Within r²SCAN+rVV10, triclinic C₁₂H₈Hg₂I₄N₆ in P-1, #2 is found to have a bulk modulus of 12 GPa.

Within DFT (r2SCAN), Gd2Mo3O12 in C2/c is found to have a bulk modulus of 76 GPa.

monoclinic Ag₂P₂O₇ in C2/c, #15 was studied in DFT (r2SCAN), where its bulk modulus equals 42 GPa.

Within DFT (LDA), tetragonal CsRbLi₂Te₂ in P4mm, #99 is found to have a bulk modulus of 21 GPa.

Within DFT (r2SCAN), tetragonal Pd₇SbP₂ in I4/mmm, #139 is found to have a bulk modulus of 165 GPa.

orthorhombic BaNiGa₃ in Cmcm, #63 was studied in DFT (r2SCAN), where its bulk modulus equals 59 GPa.

Within DFT (r2SCAN), La2Pt3InGa4 in P-4m2 is found to have a bulk modulus of 113 GPa.

WRh in P4/nmm was studied in DFT (PBEsol), where its bulk modulus equals 308 GPa.